DFT results

Calculations on the (111) face of CaLaGe3 [Cmcm] with r²SCAN yield a WF of 3.46 eV. With r²SCAN+rVV10 shifted to the HSE06 gap, we obtain for Ag2CuPuCl8 [P-1] an E_onset (direct absorption, α = 10/μm) of 1.67 eV and a limiting efficiency of a 0.5-micrometre-thick solar cell based on the direct absorption spectrum of 31.5 %. With r²SCAN, we obtain for Y3Co4Ge4 [I-43m] an Y-4d N(EF) per eV per Y atom of 0.42, a Co-3d N(EF) per eV per Co atom of 0.47, a Ge-4s N(EF) per eV per Ge atom of 0.015 and a Ge-4p N(EF) per eV per Ge atom of 0.18. Calculations on FeNiRuAl [F-43m] with r²SCAN yield a Fe-3d N(EF) per eV per Fe atom of 0.76, a Ni-3d N(EF) per eV per Ni atom of 0.81, a Ru-4d N(EF) per eV per Ru atom of 0.32 and an Al-3p N(EF) per eV per Al atom of 0.19. Calculations on ZrTiSi [I4/mmm] ((001)-plane biaxial strain: +2.4%, cell clamped out of plane) with PET-OMat-S (machine-learned potential) yield a min. optical phonon freq. at Γ (imag. as negative) of 126.7 1/cm. With MS-PBEl, we obtain for the (100) surface of IrIn [C2/m] (12.0 Å film) (remark: doubtful: it includes the strain energy of another functional's geometry) a surface energy σ of 1.54 J m-2. With r²SCAN, we obtain for the (001) face of FeNi7N [Pmma] a WF of 4.90 eV. With r²SCAN, we obtain for HfTi5C4 [C2/m] (remark: metallic, and in good metals electrons carry most of the heat) a B/G ratio of 1.57, a longitudinal speed of sound of 7.40 km/s, a vt of 4.35 km/s, a Debye sound velocity vD of 4.82 km/s, a θ_Debye of 615 K and a κph,min of 1.6 W/(m K). Calculations on TaNi5 [F-43m] (+2.4% uniaxial strain parallel to [111]) with EAM (force field) yield a min. optical phonon freq. at Γ (imag. as negative) of -40.58 1/cm. Calculations on substitutional Fe on the Zn site (Fe_Zn) in SrZnPF [P4/nmm] with r²SCAN with HSE06 band edges yield a (+/0) thermodynamic transition level above the valence band edge of 0.76 eV, a (+/0) thermodynamic transition level below the conduction band edge of 0.95 eV, a (0/−) thermodynamic transition level above the valence band edge of 1.37 eV and a (0/−) thermodynamic transition level below the conduction band edge of 0.34 eV. Calculations on Sr2GeO4 [Fddd] with r²SCAN yield a root mean square displacement (RMSD) of Sr along the crystallographic a axis at 298 K of 0.090 Å, an rms displacement of Sr along the b axis at 298 K of 0.098 Å, a square root of the c-axis mean-square displacement (MSD) of Sr at 298 K of 0.084 Å, a root mean square displacement (RMSD) of Ge along the crystallographic a axis at 298 K of 0.074 Å, an rms displacement of Ge along the b axis at 298 K of 0.085 Å and a square root of the c-axis mean-square displacement (MSD) of Ge at 298 K of 0.077 Å. With r²SCAN+rVV10, we obtain for amorphous Ta16Ti12Te72 oxide (remark: a learned potential made the glass) a mass density (ρ) of 5.785 g/cm³, a Young's modulus E of 59.255 GPa, an average coordination number of the cations of 4.559, a mean bond length ⟨d⟩ of 1.966 Å and an E_form of -1.699 eV/atom.